First-principles data

| Formula | Symmetry | Theory | Result |
|---|---|---|---|
| Rb2TiAt6 | Fm-3m | r²SCAN+rVV10 | average Bader volume per Rb atom 31.5 Å³; average Bader volume per Ti atom 11.3 Å³; average Bader volume per At atom 52.4 Å³ |
| hexagonal Ti$_{4}$GeN$_{2}$S | P-6m2 | DFT-r2SCAN | average Bader volume per Ti atom 9.0 Å³; average Bader volume per Ge atom 21.7 Å³; average Bader volume per N atom 11.8 Å³; average Bader volume per S atom 18.4 Å³ |
| triclinic V$_{2}$Ni$_{5}$Rh$_{2}$ | P-1 | DFT-r2SCAN | average Bader volume per V atom 9.3 Å³; average Bader volume per Ni atom 11.3 Å³; average Bader volume per Rh atom 15.3 Å³ |
| monoclinic Y$_{3}$CoAu | C2/m | DFT-r2SCAN | average Bader volume per Y atom 19.2 Å³; average Bader volume per Co atom 28.4 Å³; average Bader volume per Au atom 35.1 Å³ |
| tetragonal AgAu$_{2}$Te$_{4}$ | I4$_{1}$/a | r²SCAN+rVV10 | average Bader volume per Ag atom 20.2 Å³; average Bader volume per Au atom 24.4 Å³; average Bader volume per Te atom 29.8 Å³ |
| rhombohedral CaAu$_{2}$Zn$_{2}$Ga$_{2}$ | R-3m | DFT-r2SCAN | average Bader volume per Ca atom 14.1 Å³; average Bader volume per Au atom 26.6 Å³; average Bader volume per Zn atom 14.8 Å³; average Bader volume per Ga atom 18.8 Å³ |
| orthorhombic Sr$_{3}$Mg$_{9}$Zn$_{2}$ | Immm | DFT-r2SCAN | average Bader volume per Sr atom 23.4 Å³; average Bader volume per Mg atom 23.4 Å³; average Bader volume per Zn atom 52.6 Å³ |
| CsRbHfO₃ | C2/c | DFT-r2SCAN | average Bader volume per Cs atom 36.4 Å³; average Bader volume per Rb atom 24.6 Å³; average Bader volume per Hf atom 11.7 Å³; average Bader volume per O atom 18.2 Å³ |
| K2Pt(NO2)4Cl2 | P21/c | DFT-r2SCAN | average Bader volume per K atom 20.6 Å³; average Bader volume per Pt atom 14.3 Å³; average Bader volume per N atom 7.6 Å³; average Bader volume per Cl atom 32.2 Å³; average Bader volume per O atom 16.0 Å³ |
| C12H14MoO3Si | P-1 | r²SCAN+rVV10 | average Bader volume per Mo atom 14.6 Å³; average Bader volume per H atom 6.7 Å³; average Bader volume per Si atom 4.5 Å³; average Bader volume per C atom 12.0 Å³; average Bader volume per O atom 20.0 Å³ |
| rhombohedral Na$_{3}$Li$_{3}$MgI$_{8}$ | R-3m | r²SCAN+rVV10 | average Bader volume per Na atom 9.9 Å³; average Bader volume per Li atom 4.3 Å³; average Bader volume per Mg atom 6.7 Å³; average Bader volume per I atom 51.6 Å³ |
| monoclinic Er$_{3}$Pd$_{7}$P$_{4}$ | C2/m | DFT-r2SCAN | average Bader volume per Er atom 14.5 Å³; average Bader volume per Pd atom 16.8 Å³; average Bader volume per P atom 16.8 Å³ |